DFT results

We ran DFT (PBE) on TaVO₅ [Pmc2₁, No. 26] and found that its cell volume is 224.6 Å³ and its number of atoms in the cell is 14.
When Rb₂ErInI₆ [R3̄, No. 148] is calculated with r2SCAN+rVV10, the cell volume (hexagonal axes) is 1364 Å³ and the number of formula units Z is 3.
When NaAs [P2₁2₁2₁, No. 19] is calculated with r2SCAN+rVV10, the cell volume is 378.1 Å³, the number of formula units Z is 8 and the volume per atom is 23.63 Å³.
We ran DFT (PBE) on YInN₂ [P4/nmm, No. 129] and found that its cell volume is 111.7 Å³ and its number of formula units Z is 2.
We ran DFT-LDA on Sr3Hg2Mg2P4 [P-3m1] and found that its cell volume (11 atoms) is 256.5 Å³ and its volume per atom is 23.32 Å³.
We ran DFT-LDA on wurtzite InN [P63mc] and found that its cell volume is 61.59 Å³ and its number of atoms in the cell is 4.
We ran r2SCAN+rVV10 on C10H12Cl2O4 [P21/c] and found that its cell volume (Z = 2) is 556.6 Å³ and its volume per atom is 9.940 Å³.
When AgSbTe2 [R-3m] is calculated with DFT (PBEsol), the cell volume (hexagonal axes, Z = 3) is 323.5 Å³.
When LaPtGe2As [I4mm] is calculated with AM05, the cell volume (Z = 2) is 200.2 Å³.
When cubic ZrO₂ is calculated with DFT (PBE), the cell volume is 134.0 Å³ and the number of atoms in the cell is 12.
We ran DFT (r2SCAN) on MoRhSi [Pnma, No. 62] and found that its cell volume is 167.2 Å³ and its number of formula units Z is 4.
We ran DFT (r2SCAN) on Pt₅Ga₃ [Cmmm, No. 65] and found that its cell volume is 237.9 Å³ and its number of formula units Z is 2.
We ran DFT (PBEsol) on CsErZnTe₃ [Cmcm, No. 63] and found that its cell volume (Z = 4) is 829.7 Å³.
We ran DFT (r2SCAN) on CaNiSn [Pnma, No. 62] and found that its cell volume (12 atoms) is 249.6 Å³.
When Ti₅CrIr₄ [P4/mmm, No. 123] is calculated with DFT (r2SCAN), the cell volume (10 atoms) is 146.9 Å³ and the volume per atom is 14.69 Å³.
We ran SevenNet-0 (machine-learned potential) on GaScO₃ [Cmcm, No. 63] and found that its cell volume is 200.6 Å³ and its number of formula units Z is 4.
When HfNiPtPd [Pmmm, No. 47] is calculated with DFT (r2SCAN), the cell volume is 59.63 Å³ and the number of formula units Z is 1.
We ran DFT (PBE) on ZnSiN₂ [P3m1, No. 156] and found that its cell volume (4 atoms) is 43.10 Å³.
We ran DFT (PBE) on Cd₅Sn [R32, No. 155] and found that its cell volume (hexagonal axes) is 434.9 Å³, its number of formula units Z is 3 and its volume per atom is 24.16 Å³.
We ran DFT (PBEsol) on ilmenite-type AgSbO₃ and found that its cell volume (hexagonal axes) is 411.0 Å³ and its number of atoms in the cell is 30.
We ran r2SCAN+rVV10 on AuScSe2 [R-3m] and found that its cell volume (hexagonal axes, 12 atoms) is 307.1 Å³.
When Ag₆ThF₁₂ [R3̄, No. 148] is calculated with DFT (r2SCAN), the cell volume (hexagonal axes, Z = 3) is 917.1 Å³.
We ran DFT (r2SCAN) on YLuO3 [P21/m] and found that its cell volume is 129.4 Å³ and its number of formula units Z is 2.
We ran PET-OMat-S (machine-learned potential) on TaC [I4/mmm, No. 139] and found that its cell volume is 44.89 Å³ and its number of atoms in the cell is 4.